compound  symmetry  method  remark  B/G ratio  longitudinal wave speed cL [km s⁻¹]  transverse speed of sound [km s⁻¹]  average elastic wave velocity vm [km s⁻¹]  ΘD [K]  κ_min [W m-1 K-1]
YPd8  I4/mmm  r2SCAN  metallic, and in good metals electrons carry most of the heat  3.34  4.52  2.09  2.36  279  0.77